Simulation summary

At the PET-OMat-S (machine-learned potential) level, orthorhombic Al4P2AsSb (space group Pmm2, orthorhombic) (-3% biaxial strain parallel to (010), zero out-of-plane strain) shows a softest optical mode frequency at q = 0 (negative if unstable) of 64.49 cm^-1.

According to DFT (PBEsol), Ta2B (space group P-3m1) has a softest optical mode frequency at q = 0 (negative if unstable) of 129.3 cm^-1.

At the DFT (PBEsol) level, GaAl3N4 (space group P3m1) shows a softest optical mode frequency at q = 0 (negative if unstable) of 129.7 cm^-1, an average lattice thermal conductivity at room temperature of 147.2 W m-1 K-1, an in-plane (⊥ c) lattice thermal conductivity at room temperature of 181.6 W m-1 K-1, a κ_L,c(300 K) of 78.58 W m-1 K-1 and a directionally averaged lattice thermal conductivity at room temperature without isotope scattering of 152.8 W m-1 K-1.

At the DFT-LDA level, tetragonal CuZn2InSe4 (space group I-42m, tetragonal) (external pressure of 2 GPa) shows a softest optical mode frequency at q = 0 (negative if unstable) of 60.07 cm^-1.

According to PET-OMAD-S (machine-learned potential), trigonal SrMg2Si2 (space group P-3m1, trigonal) has a softest optical mode frequency at q = 0 (negative if unstable) of 125.3 cm^-1.

According to GFN1-xTB (tight binding), tetragonal Al3P2As (space group I-4m2, tetragonal) has a softest optical mode frequency at q = 0 (negative if unstable) of 82.01 cm^-1.

At the DFT (PBEsol) level, cubic TaW3 (space group Pm-3m, cubic) shows a softest optical mode frequency at q = 0 (negative if unstable) of 99.08 cm^-1.

According to PET-OMat-S (machine-learned potential), tetragonal MoRuRhAl (space group P4mm, tetragonal) has a softest optical mode frequency at q = 0 (negative if unstable) of 131.8 cm^-1.

According to PET-OMat-S (machine-learned potential), rock-salt zirconium(III) nitride ((001)-plane biaxial strain: -1.5%) has a softest optical mode frequency at q = 0 (negative if unstable) of 447.1 cm^-1.

According to DFT (PBEsol), tetragonal SnGeSi4 (space group I-4m2, tetragonal) ((001)-plane biaxial strain: +4.5%) has a softest optical mode frequency at q = 0 (negative if unstable) of 77.71 cm^-1.

According to r2SCAN meta-GGA, tetragonal ScAl2N3 (space group I-4m2, tetragonal) has a softest optical mode frequency at q = 0 (negative if unstable) of 213.5 cm^-1.

At the r2SCAN meta-GGA level, tetragonal Ru2GeTi (space group P4/mmm, tetragonal) shows a softest optical mode frequency at q = 0 (negative if unstable) of 120.4 cm^-1, an e-ph resistivity at room temperature (I ∥ ab) of 20.21 micro-ohm cm, a phonon-limited electrical resistivity ρ_c at room temperature of 73.73 micro-ohm cm, an electron-phonon coupling parameter of 0.282 and an electron mean free path λ (300 K) of 12.27 nm.

According to PET-OMat-S (machine-learned potential), tetragonal IrRhAl2 (space group P4/mmm, tetragonal) ((001)-plane biaxial strain: +2%) has a softest optical mode frequency at q = 0 (negative if unstable) of 113.6 cm^-1.

According to MACE-MPA-0 (machine-learned potential), trigonal HfNbCN (space group P3m1, trigonal) has a softest optical mode frequency at q = 0 (negative if unstable) of 148.9 cm^-1.

At the PET-MAD-S 1.6 (machine-learned potential) level, LiBaF3 (space group Pm-3m) shows a softest optical mode frequency at q = 0 (negative if unstable) of 142.6 cm^-1.

At the DFT-LDA level, L1₁-ordered PtCu shows a softest optical mode frequency at q = 0 (negative if unstable) of 116.5 cm^-1.